trigonal BaScCr₂O₈ (P3̄m1, trigonal) / r2SCAN+U / conventional cell volume (Z = 1): 192.5 Å³ / volume per atom: 16.04 Å³
orthorhombic Sc₆S₂OSe₆ (Imm2, orthorhombic) / PET-MAD-S 1.6 (machine-learned potential) / unit cell volume (30 atoms): 923.4 Å³
MgSnTe2 (P4/mmm) / r2SCAN+rVV10 / conventional cell volume: 116.5 Å³ / number of formula units Z: 1
Ta2Ge (I4/mmm) / r2SCAN+SOC / unit cell volume (6 atoms): 101.8 Å³ / volume per atom: 16.96 Å³
rhombohedral Pd₃CuAu₂In₆ (R3̄, rhombohedral) / DFT (PBEsol) / cell volume V (hexagonal axes): 732.1 Å³ / number of formula units Z: 3
orthorhombic BaZnGa₂ (Cmcm, orthorhombic) / DFT (r2SCAN) / cell volume (16 atoms): 386.4 Å³
AgSi2AsS6 (C2/c) / DFT (r2SCAN) / unit cell volume: 837.6 Å³ / number of formula units Z: 4
tetragonal Al₅P₂AsN₂ (I4̄m2, tetragonal) / DFT (LDA) / unit-cell volume (20 atoms): 313.1 Å³